Simulation summary

In3NbTe2 (space group I4/mmm) by PBEsol+DMFT -> coefficient of the T-linear term in the electronic heat capacity 19.818 mJ/(mol K²)
Sc4Ir7Ge6 (space group Im-3m) by r2SCAN -> 300 K volume 16.04 Å³/atom, crystal density (300 K) 11.94 g/cm^3, bulk modulus K_0 in the static approximation 193 GPa, volumetric elastic modulus at 0 K 190 GPa, volumetric elastic modulus at 300 K 186 GPa, heat capacity at constant pressure (T = 300 K) 410 J/(mol K)